DFT results

glaserite-type K₃HoV₂O₈ by r²SCAN → compression modulus 50 GPa
Mo3 Te3 Tl1 (P6₃/m, No. 176) by r²SCAN+rVV10 → 6s orbital population per Tl atom (occupied states) 1.9, mean energy of the filled thallium 6s states measured from the Fermi level -5.91 eV, 6p orbital population per Tl atom (occupied states) 1.1, 4d orbital population per Mo atom (occupied states) 5.2, mean energy of the filled molybdenum 4d states measured from the Fermi level -3.07 eV, 5s orbital population per Te atom (occupied states) 1.7
Ge1 S7 Sb4 (P2₁/m, No. 11), Sn(Sb), Wyckoff 2e, x = 0.85, y = 0.25, z = 0.45 by r²SCAN+rVV10 with HSE06 band edges (remark: further charges may be stable) → luminescence band width at 300 K for capture of an electron by the defect with charge 0 0.40 eV
O6 Sc2 Sr3 (I4/mmm, No. 139), Li(Sr), 4e site at (0, 0, 0.18), most favorable growth conditions for the defect by r²SCAN with HSE06 band edges (remark: further charges may be stable) → energy of defect formation with the Fermi level at the gap centre 0.55 eV
Ag1 In1 Zn6 (Pmm2, No. 25) by r²SCAN → second-order elastic constant C44 28.1 GPa, second-order elastic constant C66 18.4 GPa
C₁₀H₁₂CoN₂O₆S (C2/c, No. 15) by HSE → theoretical Eg 3.77 eV
InTi3Se6 (P-3m1) by r²SCAN+rVV10 → net magnetic moment μ 0.00 Bohr magnetons per atom
Ti2ReB2 (P4/mbm) by GGA-PBEsol → net magnetic moment μ 0.00 Bohr magnetons per atom
Tl2TiGe3O9 (P63/m) by r²SCAN → maximum phonon frequency 940 cm-1
defect chalcopyrite HgGa₂Se₄ (I-4, No. 82) by r²SCAN and r²SCAN+rVV10 → static dielectric constant ε0 12.3
HfTeH2 (R3m) by HSE → E_form -0.61 eV/atom
KGaO2 (Pna21) by GGA-PBEsol → Debye temperature from elastic constants 367.6 K